{"compound": "W5Ta4Hf", "space_group": "P4/mmm, tetragonal", "method": "PET-OMAD-S (machine-learned potential)", "cell volume [Å³]": 168.0, "number of formula units Z": 1}
{"compound": "SnRh5Mg4", "space_group": "P4/mmm, tetragonal", "method": "r²SCAN", "volume of the conventional unit cell (10 atoms) [Å³]": 151.6}
{"compound": "TiTaC2", "space_group": "P4/mmm, tetragonal", "method": "r²SCAN", "volume of the conventional unit cell (Z = 1) [Å³]": 42.76}
{"compound": "ZnCa2NAs", "space_group": "P2_1/m, monoclinic", "method": "HSE06", "conventional cell volume [Å³]": 198.0, "number of atoms in the cell": 10, "volume per atom [Å³]": 19.80}
{"compound": "MnFeP4", "space_group": "P2/m", "method": "PBE", "unit cell volume [Å³]": 78.24, "number of formula units Z": 1}
{"compound": "Li6AsBi", "space_group": "P-6m2, hexagonal", "method": "PBEsol", "unit cell volume (8 atoms) [Å³]": 145.0, "volume per atom [Å³]": 18.12}
{"compound": "Al6GaSb3As4", "space_group": "C2/m, monoclinic", "method": "r²SCAN", "cell volume [Å³]": 576.7, "number of atoms in the cell": 28}
{"compound": "InAgZnCa", "space_group": "F-43m, cubic", "method": "HSE06", "volume of the unit cell (16 atoms) [Å³]": 341.8}
{"compound": "NpZnF6", "space_group": "Fm-3m, cubic", "method": "r²SCAN", "conventional cell volume (32 atoms) [Å³]": 585.9}
{"compound": "KAgF3", "space_group": "R-3c", "method": "r²SCAN", "unit cell volume (hexagonal axes) [Å³]": 475.5, "number of atoms in the cell": 30}
{"compound": "β-V2O5", "space_group": "P2_1/m, monoclinic", "method": "PET-OMAD-S+D3(BJ) (machine-learned potential)", "unit-cell volume [Å³]": 153.2, "number of formula units Z": 2}
{"compound": "Ru2Co", "space_group": "P-3m1, trigonal", "method": "PBEsol", "volume of the conventional unit cell (18 atoms) [Å³]": 225.4}